DFT results

Calculations on W3VTa2 in P4/mmm, tetragonal with DFT (r2SCAN) yield an interband ε2 (0.5 eV) of 29, an interband ε2 (0.75 eV) of 22, an interband ε2 (1 eV) of 22, an interband ε2 (1.25 eV) of 22, an interband ε2 (1.5 eV) of 23 and an interband ε2 (2 eV) of 18.

With r2SCAN shifted to the HSE06 gap, we obtain for HfRb2Ge3O9 in P6_3/m, hexagonal an onset of direct absorption at 1 per μm of 5.95 eV, a calculated onset above band gap of 0.42 eV, an onset of direct absorption at 10 per μm of 6.65 eV, a direct absorption at 589 nm of 0.00 per μm and an efficiency of an ideal solar cell 0.5 μm thick by direct absorption of 0.0 %.

Calculations on Zn2Ni5B2 in Cmce, orthorhombic with DFT (r2SCAN) yield a colour CIELAB (L*) of 79, a colour CIELAB (a*) of 0.00, a colour CIELAB (b*) of 3 and a colour CIELAB (C*) of 3.

Calculations on WCu4O5 in I-4, tetragonal (temperature: 600, bands: hse06, carriers: holes, doping: 19) with AMSET without the carriers' screening of phonons (r2SCAN's bands fitted to HSE06's, with spin-orbit coupling) yield a mobility of holes at 600 K by AMSET of 4 cm²/(V s), a mobility of holes at 600 K by AMSET along the second-best axis of 1 cm²/(V s), a share of polar phonons in the pure crystal's scattering of holes at 600 K of 89 %, a rate at which polar phonons scatter holes in the pure crystal at 600 K of 236.4 per ps, a mobility with 10¹⁹ holes per cm³ at 600 K by AMSET of 4 cm²/(V s) and a conductivity with 10¹⁹ holes per cm³ at 600 K by AMSET of 6 S/cm.

Calculations on the (001) InNiBa surface in C2/m, monoclinic (top layer Ba, then In) with DFT (r2SCAN) yield a tensile surface stress averaged over directions of 0.7 N/m.

With DFT (r2SCAN), we obtain for SnPd4Sc3 in P4/mmm, tetragonal a states at the Fermi level of 0.56 per eV per atom.

Calculations on La2BaO2 in I4/mmm, tetragonal with r2SCAN+rVV10 yield a volume of 33.4 Å³ per atom.

With DFT (r2SCAN), we obtain for Al2Sr3SbO9 in P-3m1, trigonal a resistivity times mean free path along worst axis of 682 ×10⁻¹⁶ Ω m².

Calculations on Zr2AsP in R3m, rhombohedral with DFT (r2SCAN) yield a reflectance (450 nm) of 44 %, a reflectance (550 nm) of 50 %, a reflectance (633 nm) of 50 % and a reflectance (650 nm) of 50 %.

With r2SCAN (on a learned potential's structures, which DFT didn't relax again where its forces were small, with any size correction from that potential's own relaxations), we obtain for aluminium (Al) (ion: Al, by: vacancy, directions: 1) a migration barrier for Al by vacancies along the easiest path of 0.76 eV.

Calculations on Al2GaPAs2 in I-4m2, tetragonal with GW (G0W0@PBE) yield a calculated smallest direct gap of 2.165 eV.

Calculations on BiSb3P4Te4 in P1, triclinic with r2SCAN+D3(BJ) yield a formation energy of 0.10 eV per atom.